First-principles data

Crystal	Symmetry	Case	Functional	Work function φ [eV]	measured
intermetallic BaMg<sub>6</sub>Ag<sub>4</sub>(10-10) slab	P-6m2, No. 187	Ba termination above Mg	r²SCAN	2.33	-
orthorhombic dimolybdenum carbide(111) slab	-	Mo termination above Mo, Mo and 2 C	r²SCAN	3.90	Mo2C (phase not stated): work function = 4.74 eV
lanthanum tin selenide (La<sub>5</sub>Sn<sub>3</sub>Se)	P6<sub>3</sub>/mcm, No. 193	(10-12) facet	r2SCAN+rVV10	2.67	-
intermetallic Na<sub>2</sub>LaInPb<sub>4</sub>(114) slab	I4/mmm, No. 139	-	r2SCAN+rVV10	3.46	-
In<sub>4</sub>Sb<sub>3</sub>As(111) slab	P-43m, No. 215	a half layer of In termination above In	r2SCAN+rVV10	4.19	-
NaLiHgGe	Pnma	(100) surface	r²SCAN	1.95	-
Ti<sub>2</sub>CN(001) slab	P4/mmm, No. 123	TiN termination above TiC	r²SCAN	2.90	-
Re3Pd	Pm-3m	(111) surface	r²SCAN	5.37	-
FeCo4	I4/m	(101) surface, 7.6 Å film	r²SCAN	4.30	-
vanadium ruthenium silicide (V<sub>3</sub>Ru<sub>4</sub>Si)	R-3m, No. 166	(0001) facet	r²SCAN	4.94	-
YbCuW2O8	P2/c	(001) surface, ending in half a plane of YbCu over O	r²SCAN	3.27	-
intermetallic LiLa<sub>2</sub>Mg<sub>3</sub>(02-21) slab	R-3m, No. 166	-	r²SCAN	3.12	-